- Fe2OsBe2Si3 (P4/mmm): r2SCAN with spin-orbit coupling signed inversion gap at the r2SCAN level (positive if normal, negative if inverted) 0.02 eV